Simulation summary

compound  space group  method  computed band gap [eV]
BeCl2  I213  r2SCAN0  9.08